Simulation summary

Formula & Space group & Theory & Result \\
\hline
NiCoV$_6$ & Pm$\bar{3}$ & DFT-LDA & unit cell volume (Z = 1) 94.87 Å³ \\
Al$_6$Zn$_3$ZrHf$_2$ & C2/m & WC & unit cell volume (Z = 2) 390.7 Å³; volume per atom 16.28 Å³ \\